Simulation summary

crystal & symmetry & theory & volume [A^3/atom] \\
\hline
Ba$_2$TaMoO$_6$ & #225 & r²SCAN+U & 13.9 \\
Hf$_4$Ge$_5$Se$_5$ & #139 & r²SCAN+rVV10 & 19.4 \\